| compound | space group | functional | remark | result |
|---|---|---|---|---|
| MnFrCl3 | P63/mmc | r²SCAN | not the ground state | net magnetic moment 5.0 μB per formula unit |
| RhRb5SeO2 | P4/mmm | r²SCAN+SOC | another spin order may be lower | M_tot 1.99 μB per formula unit |
| SbSiSeS2 | P-1 | rev-vdW-DF2 | - | total spin moment 0.00 μB per formula unit |
| LiI | P63/mmc | r²SCAN+rVV10 | - | total magnetic moment 0.00 μB/formula unit |
| MnCrV | P4mm | r²SCAN | - | total spin moment per formula unit 0.21 μB |
| Nb2CuO6 | P-1 | vdW-DF-cx+U | not the ground state | net magnetic moment 1.00 μB/formula unit |
| HoCo2Si2 | I4/mmm | r²SCAN | 4f moments left out | total spin moment 0.00 μB/formula unit |
| PdP2 | C2/c | r²SCAN | - | net moment per formula unit 0.00 μB |